First-principles data

AsRuTa (F-43m) / HSE06+SOC / undoped Seebeck coefficient with scattering by density of states (900 K): -609 μV/K
niobium iron antimonide (F-43m) / HSE06+SOC / undoped Seebeck coefficient with scattering by density of states (900 K): -676 μV/K
ordered In0.25Al0.75Te (P63mc) / r2SCAN+SOC (remark: The undoped crystal's own electrons and holes change the coefficient by 10 μV/K or more up to 10¹⁸ per cm³ at 900 K, and the second set's often at heavier doping and lower temperature too. Those values hang on the gap, and on giving electrons and holes the same relaxation time. r2SCAN usually makes a gap too narrow. HSE06 gives these bands a gap of 1.27 eV) / undoped Seebeck coefficient with scattering by density of states (600 K): 628 μV/K / undoped Seebeck coefficient with scattering by density of states (900 K): 421 μV/K
ordered W0.5Mo0.5S2 (P-6m2) / HSE06+SOC / undoped Seebeck coefficient with scattering by density of states (900 K): 431 μV/K